Formula, Space group, Method, Result
tetragonal BeCu6Se2, P-4m2, DFT (PBEsol), volume of the conventional unit cell 125.2 Å³; number of formula units Z 1
Ca2Al2O5, Immm, DFT (r2SCAN), volume of the conventional unit cell (Z = 2) 316.0 Å³; volume per atom 17.55 Å³
Hf4S, Pm-3m, DFT (PBEsol), volume of the conventional unit cell (Z = 1) 106.0 Å³
RuNi7Si4, C2/m, PET-OMat-S (machine-learned potential), volume of the conventional unit cell (24 atoms) 271.0 Å³; volume per atom 11.29 Å³
rhombohedral SnS2, R-3m, HSE06+D3, volume of the conventional unit cell (hexagonal axes) 587.5 Å³; number of formula units Z 9
orthorhombic TaMgO3, Cmcm, DFT (r2SCAN), volume of the conventional unit cell (Z = 4) 305.1 Å³; volume per atom 15.26 Å³
AgInSn, Pmc21, DFT (r2SCAN), volume of the conventional unit cell 139.6 Å³; number of atoms in the cell 6; volume per atom 23.26 Å³
orthorhombic InAl3P2As2, Fmm2, DFT (PBE), volume of the conventional unit cell 749.3 Å³; number of formula units Z 4
orthorhombic TiPoO4, Cmc21, r²SCANh, volume of the conventional unit cell 301.4 Å³; number of formula units Z 4
β-brass (ZnCu), Pm-3m, rev-vdW-DF2, volume of the conventional unit cell 25.50 Å³; number of formula units Z 1
Ti2BiSbAs2, Cm, PET-MAD-S 1.6 (machine-learned potential), volume of the conventional unit cell (Z = 2) 243.2 Å³; volume per atom 20.27 Å³
tetragonal Hf2SnBa3O9, P4/mmm, PBE+rVV10L, volume of the conventional unit cell (Z = 1) 219.4 Å³